DFT results

plutonium trioxide (Pm-3m)
functional: r2SCAN+U
nearest neighbours (Pu–O): 2.05 Å

Pt7Cu2 (P-31m)
functional: r2SCAN
states at the Fermi level: 0.91 per eV per atom

ZnPdSr2 (R3m)
functional: r2SCAN+rVV10
volume: 32.7 Å³ per atom

Pd2CuZn8 (P-1)
functional: r2SCAN
interband ε2 (3 eV): 11
interband ε2 (5 eV): 5.9

IrHg2Na3O6 (C2/m)
functional: r2SCAN
largest spin moment within a sphere: 0.84 μB

SnHgK2Te4 (I-42m)
functional: HSE06
theoretical least direct gap: 1.36 eV
theoretical band gap with spin-orbit coupling: 0.93 eV
theoretical least direct gap with spin-orbit coupling: 1.30 eV

amorphous aluminum-hafnium-oxygen (25 at.% Al, 12.5 at.% Hf and 62.5 at.% O), calcium on the hafnium site, mean over sites
functional: HSE06
remark: this method missed its lab check; a learned potential made the glass
vertical level above valence band (charge -1 to -2): 3.12 eV
vertical level below conduction band (charge -1 to -2): 2.61 eV

Sn2MnHf6 (P-62m)
functional: r2SCAN
remark: metallic, and in good metals electrons carry most of the heat
bulk over shear modulus: 2.28
longitudinal sound speed: 3.84 km/s
transverse sound speed: 2.02 km/s
mean sound speed: 2.26 km/s
Debye temperature: 244 K
minimum lattice thermal conductivity: 0.57 W/(m K)

LuBaGe4N7 (P63mc)
functional: r2SCAN
electron mass (in the ab plane): 0.25 m_e
electron mass (along c): 0.31 m_e

TaGaAs (P4/nmm)
functional: HSE06
theoretical band gap: 0.00 eV

Sn3O4 (P21/c), (100) surface, ending in Sn over O, O, Sn and O, from the bulk band edges
functional: r2SCAN+rVV10
surface electron affinity: 3.20 eV

Al4N2PAs (P-42m)
functional: PET-MAD-S 1.6 (machine-learned potential)
volume: 15.2 Å³ per atom